Simulation summary

Within r2SCAN meta-GGA, Sr2MgGa3Sn4 (space group P-4m2) is found to have a Drude plasma energy ħΩ_p of 5.14 eV, an rms electron group velocity at E$_F$ of 10.0 ×10⁵ m/s, a ρ$_0$ × λ of 20.6 ×10⁻¹⁶ Ω m², a minimum unscreened plasma frequency of 1.71 eV, an ω$_p$,max of 6.18 eV and a ρ × λ (best axis) of 14.8 ×10⁻¹⁶ Ω m².
TiTaMo$_2$ (space group Fm-3m) was studied in r2SCAN meta-GGA, where its Drude plasma energy ħΩ_p equals 7.83 eV, its rms electron group velocity at E$_F$ equals 5.63 ×10⁵ m/s and its ρ$_0$ × λ equals 4.99 ×10⁻¹⁶ Ω m².
Pd$_4$AuS (space group C2/c) was studied in r2SCAN meta-GGA, where its Drude plasma energy ħΩ_p equals 3.60 eV, its rms electron group velocity at E$_F$ equals 3.91 ×10⁵ m/s, its ρ$_0$ × λ equals 15.7 ×10⁻¹⁶ Ω m², its minimum unscreened plasma frequency equals 3.48 eV, its ω$_p$,max equals 3.79 eV and its ρ × λ (best axis) equals 14.2 ×10⁻¹⁶ Ω m².
Within r2SCAN+rVV10, SrBi$_3$ (space group Immm) is found to have a Drude plasma energy ħΩ_p of 5.29 eV, an rms electron group velocity at E$_F$ of 8.46 ×10⁵ m/s, a ρ$_0$ × λ of 15.9 ×10⁻¹⁶ Ω m², a minimum unscreened plasma frequency of 3.29 eV, an ω$_p$,max of 6.67 eV and a ρ × λ (best axis) of 10.1 ×10⁻¹⁶ Ω m².